Simulation summary

Formula, Space group, Theory, Conventional cell volume [Å³], Number of formula units Z, Volume per atom [Å³]
monoclinic CsCaVO4, #11, DFT-r2SCAN, 262.2, 2, 18.73